[r2SCAN+rVV10 with HSE06 band edges] hexagonal Hf5Al3N (0001)/indium monoselenide (0001) [P63/mmc] interface (remark: this method failed a lab check: a barrier's change between two metals on one substrate): electron barrier = 0.55 eV, hole barrier = 0.57 eV
[r2SCAN+rVV10] triclinic C6H11N2O4P (space group P-1): elastic constant (C44) = 8.3 GPa, elastic constant (C55) = 4.3 GPa, elastic constant (C66) = 4.5 GPa, elastic constant (C14) = 1.7 GPa, elastic constant (C15) = 3.9 GPa, elastic constant (C16) = 0.0 GPa
[r²SCAN] hexagonal ScRu6P4 (space group P-6m2): resistivity at 300 K (a) = 98 μΩ cm, resistivity at 300 K (c) = 24 μΩ cm
[r²SCAN] monoclinic B2N2Se (space group P21): volume = 14.0 Å³ per atom